Crystal & Symmetry & System & Method & Remark & Result \\
\hline
N2 Sc1 Y1 & Pmmm, No. 47 & - & PET-OMAD-S (machine-learned potential) & - & bulk modulus K 180 GPa \\
In8 La3 Ni3 & C2/m, No. 12 & - & r2SCAN & - & In 5s electron count per atom (filled states) 1.1; DOS-weighted average of E − E$_F$ over occupied In 5s states -5.74 eV; In 5p electron count per atom (filled states) 2.0; DOS-weighted average of E − E$_F$ over occupied In 5p states -2.74 eV \\
Ba2 Mn1 S6 Ta1 & Fm$\bar{3}$m, No. 225 & - & r²SCAN + spin-orbit coupling & - & orbital magnetic moment of tantalum with spins along c -0.016 μB; m$_L$(Mn) with spins along the a direction 0.009 μB; m$_L$(Ta) with spins along the a direction 0.000 μB \\
Ba2 O3 Pd1 & Immm, No. 71 & - & G0W0 with spin-orbit coupling & - & calculated energy gap 1.70 eV \\
Cl as an interstitial at the interface of GaAs on Ge(001) & - & 1.55×10¹⁴ per cm² & HSE06 & another sort of site lies lower & relative energy of an interstitial in bulk germanium (main interface site as zero) 0.18 eV; E(interstitial at interface) − E(main interface site) 0.00 eV \\
CsCl-type LiHg & Pm$\bar{3}$m, No. 221 & - & r2SCAN & - & calculated energy gap 0.00 eV \\
stannite-type CuZn$_2$InS$_4$ & - & - & r2SCAN & signs depend on the cell's orientation & lattice-mediated part of the Pockels coefficient r$_{63}$ -1.33 pm/V; lattice-mediated part of the Pockels coefficient r$_{41}$ -0.71 pm/V \\
K1 O7 P2 Y1(111) & P2$_1$/c, No. 14 & - & r²SCAN+rVV10 & - & surface energy σ 0.75 J/m^2 \\
Ag1 In3 La3 Rh2 & P$\bar{6}$2m, No. 189 & - & r2SCAN & - & V$_{zz}$(In) -3.33 ×10²¹ V/m²; In quadrupolar asymmetry parameter η$_Q$ 0.86; magnitude of C$_Q$(In) 62.1 MHz; highest nuclear quadrupole resonance frequency of indium 9.70 MHz \\
RaCa(BO3)F & Cm & - & r2SCAN & - & mean atomic volume 15.2 Å3/atom \\
Sc3Se2S2 & C2/m & - & phonons alone in r²SCAN, at 300 K & - & r2SCAN electron mean free path at room temperature, including any spin-orbit correction 8.8 nm; phonon-limited electrical resistivity at room temperature (r2SCAN, including any spin-orbit correction) 32.79 μΩ-cm \\
C2 Cr3 Mo2 & C2/m, No. 12 & - & r2SCAN & - & magnetic Curie temperature 68 K; magnetic transition temperature (MFA) 85 K; Curie–Weiss θ 85 K; magnon bandwidth 112 meV \\
Ge1 Nd2 Ni2 Si1 & P$\bar{6}$m2, No. 187 & - & HSE06 & - & calculated energy gap 0.00 eV \\
As1 Ni1 Ta4 & I422, No. 97 & - & r2SCAN & - & average QTAIM charge of Ta 0.67 e; average QTAIM charge of Ni -1.21 e; average QTAIM charge of As -1.48 e \\
Fe1 Hf1 Sn1 & P$\bar{6}$2m, No. 189 & - & r2SCAN & - & plasma energy ħω_p 1.84 eV; RMS Fermi velocity 2.62 ×10⁵ m/s; ρλ 41.1 ×10⁻¹⁶ Ω m²; lowest free-carrier plasma energy 1.13 eV; highest plasma frequency ω$_p$ in any direction 2.76 eV; resistivity–mean free path product along the best axis 19.5 ×10⁻¹⁶ Ω m² \\
Fe1 P1 Ta1 & Pnma, No. 62 & - & r2SCAN & - & plasma energy ħω_p 1.88 eV; RMS Fermi velocity 2.70 ×10⁵ m/s; ρλ 38.5 ×10⁻¹⁶ Ω m²; lowest free-carrier plasma energy 1.65 eV; highest plasma frequency ω$_p$ in any direction 2.12 eV; resistivity–mean free path product along the best axis 30.9 ×10⁻¹⁶ Ω m² \\
rutile-type ZnF$_2$(101) & - & terminated by F over Zn, from the bulk band edges & r2SCAN & - & surface electron affinity 4.19 eV \\
Mn2CrTiTe6 & R3 & - & r²SCAN+rVV10 & - & V$_{zz}$(Cr) 0.35 ×10²¹ V/m²; Cr quadrupolar asymmetry parameter η$_Q$ 0.00; magnitude of C$_Q$(Cr) 1.28 MHz; highest nuclear quadrupole resonance frequency of chromium 0.640 MHz; V$_{zz}$(Ti) 1.62 ×10²¹ V/m²; Ti quadrupolar asymmetry parameter η$_Q$ 0.00 \\
melanothallite (Cu$_2$OCl$_2$) & - & 300 K & r2SCAN & - & a-axis lattice thermal conductivity 4.2 W/m-K; b-axis lattice thermal conductivity 5.8 W/m-K; lattice thermal conductivity along [001] 2.5 W/m-K \\
Ba4 O6 Pd1 & R$\bar{3}$c, No. 167 & electrons in the conduction band & HSE06 + spin-orbit coupling & - & maximum PF/τ at room temperature 22 ×10¹⁰ W/(m K² s); maximum PF/τ at 600 K 24 ×10¹⁰ W/(m K² s); maximum PF/τ at 900 K 22 ×10¹⁰ W/(m K² s) \\
chalcopyrite CuAlS2 & I-42d & holes & PBEsol on HSE06 bands + spin-orbit coupling & - & ħω_max 61 meV \\
Cr3 Rh1 & Pm$\bar{3}$n, No. 223 & - & r2SCAN & - & plasma energy ħω_p 2.24 eV; RMS Fermi velocity 1.56 ×10⁵ m/s; ρλ 16.2 ×10⁻¹⁶ Ω m² \\
Cd3ZnS2Te2 & Pmm2 & - & r2SCAN & - & lowest optical phonon frequency at Γ (imaginary shown as negative) 31.15 cm^-1 \\
monoclinic strontium pyroborate (001) with a fcc gold(111) overlayer & - & - & r²SCAN+rVV10 & this method failed a lab check: work of separation & ideal work of separation 0.663 J/m^2 \\
β-Sn$_2$P$_2$O$_7$ & P$\bar{1}$, No. 2 & hole carriers & r²SCAN + spin-orbit coupling & The holes are so heavy that they may hop rather than move in bands, which the calculation assumes & thermopower at 600 K for a doping level of 1e+18 cm⁻³ 721 μV K⁻¹; thermopower at 600 K for a doping level of 1e+19 cm⁻³ 523 μV K⁻¹; thermopower at 600 K for a doping level of 1e+20 cm⁻³ 324 μV K⁻¹; thermopower at 600 K for a doping level of 1e+21 cm⁻³ 126 μV K⁻¹ \\
KTlS & P3m1 & - & r2SCAN & - & mass per unit volume 4.767 g/cm³; mean NN distance 2.927 angstrom; a-axis lattice constant 4.253 angstrom; c-axis lattice parameter 6.127 angstrom; average distance from the K site to its 3 nearest neighbors 3.065 angstrom \\
Na3Tl3MnCl8 & R-3m & - & r²SCAN+U+rVV10 & - & conduction-band density-of-states effective mass 0.62 m₀; effective density of states at the conduction band edge at room temperature 1.2e+19 cm^-3; ΔE to next CB (same spin) 0.46 eV; hole eff. mass 1.7 m₀; m*$_{DOS}$,h 2.3 m₀; VB effective density of states at room temperature 8.6e+19 cm^-3 \\
CaPtGa2 & Cmcm & (010) surface, ending in Ca over 2 Ga & r2SCAN & - & surface energy σ 0.90 J/m^2 \\
C1 In1 Sc1 Y2 & P4/mmm, No. 123 & - & r2SCAN & - & resistivity × MFP, worst axis 324 ×10⁻¹⁶ Ω m² \\
Al2 S3 & Cc, No. 9 & - & r2SCAN & - & elastic constant C$_{46}$ -11.1 GPa \\
α-MgCl2 & R-3m & - & r2SCAN & - & G 10 GPa; E 26 GPa \\
Ca1 Mg1 O7 P2 & P$\bar{1}$, No. 2 & lithium-on-magnesium substitution (Li$_\text{Mg}$) & r²SCAN with HSE06 band edges & further charges may be stable & zero-phonon line energy E$_{ZPL}$ for capture of an electron by the defect with charge 0 5.39 eV; relaxation energy for electron capture in charge state 0 1.64 eV; mean phonon energy of the q → q − 1 electron-capture transition with q = 0 76 meV; lower-bound Huang-Rhys factor for capture of an electron by the defect with charge 0 21.8; classical electron capture barrier for charge state 0 2.13 eV; peak emission energy E$_{em}$ for electron capture at charge 0 (if radiative) 3.75 eV \\